DFT results

formula  space group  system  theory  remark  surface formation energy [J/m2]
CuRh  I41/amd  (101) slab, 9.9 Å slab  HSE12  doubtful: it includes the strain energy of another functional's geometry  2.0
Ta2V2C3  C2/m  (31-1) surface  r²SCAN  -  2.1
Cd2Hg2MgTe5  I-4m2  (1110) slab, outermost layer Cd2Hg2MgTe5, subsurface Cd2Hg2MgTe5  r²SCAN+rVV10  -  0.3
Cl12Cs4SbTl  I41/amd  (112) slab, outermost layer Cs2Cl6, subsurface TlSb  r²SCAN+rVV10  -  0.2
C3HfZr2  C2/m  (10-1) slab, outermost layer C3HfZr2, subsurface C3HfZr2  r²SCAN  -  1.8
LiPd2Be13B2  P-6m2  (10-10) surface  r²SCAN  -  1.9
IrRu2Sc3  P-3m1  (10-10) slab, 11.7 Å slab  GGA-PBEsol  -  2.3
AlGeP  P3m1  (01-12) slab  r²SCAN  may be polar  1.2
Heusler Co2MnTi  Fm-3m  (111) slab  r²SCAN  -  2.7
LaRhSn  P-62m  (10-10) slab, 19.3 Å slab  GGA-PBEsol  -  1.2
BiCsLiTl  R3m  (11-20) slab, 9.8 Å slab  optB88-vdW  doubtful: it includes the strain energy of another functional's geometry  0.4
Sn(PO4)(OH)·H2O  P21/c  (120) slab  r²SCAN  -  0.4